{"formula": "Bi2GeTe4", "sg": "R-3m", "xc": "vdW-DF3-opt2", "mass density [g/cm³]": 7.34, "energy above the lowest-energy combination of other phases [meV per atom]": 5, "expt.": "density = 7.512 g/cm³ (trigonal, calculated from X-ray cell)"}
{"formula": "tetragonal AgGdLi₈", "sg": "P4mm, no. 99", "xc": "r2SCAN", "mass density [g/cm³]": 2.46, "energy above the lowest-energy combination of other phases [meV per atom]": 17, "cohesive energy per atom [eV atom⁻¹]": 1.99, "density of states at the Fermi energy [per eV per atom]": 0.48}
{"formula": "Pa2PbC", "sg": "P63/mmc", "xc": "r2SCAN", "mass density [g/cm³]": 13.12, "cohesive energy per atom [eV atom⁻¹]": 6.19, "density of states at the Fermi energy [per eV per atom]": 0.55}
{"formula": "triclinic K₂CuFeC₆N₆", "sg": "P1̄, no. 2", "xc": "r2SCAN", "mass density [g/cm³]": 2.35, "energy above the lowest-energy combination of other phases [meV per atom]": 157, "cohesive energy per atom [eV atom⁻¹]": 5.34}